Calculated properties

Q: What does r²SCAN with HSE06 band edges give for interstitial Cu in Cs(NH3)NH2 (Pnma) (in equilibrium with the phases into which the crystal would decompose)?
A: The formation energy with Fermi level in mid gap is 0.89 eV.